| crystal | symmetry | system | method | result |
|---|---|---|---|---|
| orthorhombic F3 I1 Sn2 (0 1 0) surface | Cmcm | terminated by half a plane of I, with 2 Sn beneath | DFT-r2SCAN | outer atoms move out from slab middle (I) -0.18 Å |
| monoclinic Fe1 O9 Sb2 Sr3 | C2/m | - | r²SCAN+U | mean Bader basin volume (Sr) 16.4 Å³; mean Bader basin volume (Fe) 8.7 Å³; mean Bader basin volume (Sb) 8.6 Å³; mean Bader basin volume (O) 13.3 Å³ |